DFT results

NaBaAgSnSe$_{4}$ (I$\bar{4}$) by PBEsol -> conventional cell volume (Z = 2) 451.8 Å³
Pd$_{3}$Cu$_{2}$In (Cmmm) by PBEsol -> conventional cell volume 342.6 Å³, number of formula units Z 4, volume per atom 14.28 Å³
stannous oxide (Pmn2$_{1}$) by r2SCAN+rVV10 -> conventional cell volume (Z = 2) 75.55 Å³, volume per atom 18.89 Å³
BaSr$_{2}$Ti$_{3}$O$_{9}$ (P4/mmm) by MACE-MPA-0+D3(BJ) (machine-learned potential) -> conventional cell volume (15 atoms) 184.5 Å³
MoAg (Pm$\bar{3}$m) by LDA -> conventional cell volume 31.35 Å³, number of formula units Z 1
Mn$_{2}$FeCoP$_{4}$ (I$\bar{4}$) by SevenNet-0 (machine-learned potential) (remark: doubtful: it relaxed to a cell whose proportions differ from the given one's by over 8%) -> conventional cell volume 269.8 Å³, number of formula units Z 2
KInSe$_{2}$ (I4/mcm) by PBE -> conventional cell volume (Z = 4) 480.6 Å³, volume per atom 30.04 Å³
K$_{2}$Zn(CO$_{3}$)$_{2}$ (R$\bar{3}$m) by r2SCAN -> conventional cell volume (hexagonal axes, 33 atoms) 396.3 Å³, volume per atom 12.01 Å³
HfZr4CN4 (R3m) by MACE-MPA-0 (machine-learned potential) -> conventional cell volume (hexagonal axes) 368.3 Å³, number of formula units Z 3
Ag$_{3}$BiSe$_{4}$ (C2/m) by HSE06 -> conventional cell volume (Z = 2) 377.0 Å³, volume per atom 23.56 Å³
La2YCu3O6 (C2/m) by r2SCAN -> conventional cell volume (24 atoms) 411.0 Å³
WSSe (Pnma) by r2SCAN+D3(BJ) -> conventional cell volume (Z = 4) 232.5 Å³
aluminum (R$\bar{3}$m) by AM05 -> conventional cell volume (hexagonal axes) 48.27 Å³, number of atoms in the cell 3
La3RuAl2O9 (P4/mmm) by PBEsol -> conventional cell volume 167.9 Å³, number of formula units Z 1
Nb$_{2}$WMoS$_{8}$ (Pmm2) by r2SCAN+rVV10 -> conventional cell volume 223.0 Å³, number of formula units Z 1
GeSi5 (Cmc21) by rSCAN -> conventional cell volume (24 atoms) 527.7 Å³